Computed values

According to DFT (r2SCAN), Rb₂MnO₃ (Cmce, No. 64) (remark: another spin order may be lower) has a total magnetic moment of 3.0 μB/formula unit. According to r²SCAN+U, Li2NiF6 (P-31m) has a net moment per formula unit of 0.00 μB. At the r²SCAN+U level, magnesioferrite (MgFe₂O₄) shows a net magnetic moment of 0.00 μB per formula unit. According to r²SCAN+U, Hg₂Mn₃O₈ (C2/m, No. 12) has a total magnetic moment of 0.00 μB per formula unit. At the DFT (r2SCAN) level, BaBeF₄ (Pnma, No. 62) shows a net magnetic moment of 0.00 μB per formula unit. According to rev-vdW-DF2, Heusler Cu₂NiSn has a magnetic moment of 0.00 μB/formula unit. At the optB86b-vdW level, Mn₂Ni (P4/nmm, No. 129) (remark: another spin order may be lower) shows a total spin moment per formula unit of 0.97 μB. According to DFT (r2SCAN), Lu₂TiO₅ (C2/c, No. 15) has a net magnetic moment of 0.00 μB/formula unit.